DFT results

VNiSi in P21/m, no. 11
functional: r2SCAN
nearest neighbours (Ni–Si): 2.25 Å
nearest neighbours (V–Si): 2.46 Å

In4Al3Sb7 in Imm2, no. 44, Cd dopant on an In site (site 2 of 2), 1 out of 8
functional: PBEsol
substitution energy: 0.5 eV

Ba2AgBi in Fm-3m, no. 225, n-type carriers
functional: HSE06 + SOC
Seebeck coefficient at 300 K (doping 1e+18 per cm³): -398 μV/K
Seebeck coefficient at 300 K (doping 1e+19 per cm³): -268 μV/K
Seebeck coefficient at 300 K (doping 1e+20 per cm³): -104 μV/K
Seebeck coefficient at 300 K (doping 1e+21 per cm³): -24 μV/K

Mg2NbRh3 in P4/mmm, no. 123
functional: r2SCAN
nearest neighbours (Mg–Rh): 2.66 Å
nearest neighbours (Nb–Rh): 2.67 Å